r2SCAN+U gives MoO(SO4) (No. 2) (at 300 K) a volumetric specific heat at constant volume of 2.16 MJ/(m³ K).
r²SCAN predicts that BaSr(CO3)2 (C2/c) (at 300 K) has a volumetric specific heat at constant volume of 1.88 MJ/(m³ K).
r2SCAN+U gives francium strontium vanadium oxide (Fr2SrV4O12) (No. 123) (at 300 K) a volumetric specific heat at constant volume of 1.68 MJ/(m³ K).
r²SCAN gives GeO2 (No. 119) (at 300 K) a volumetric specific heat at constant volume of 1.69 MJ/(m³ K).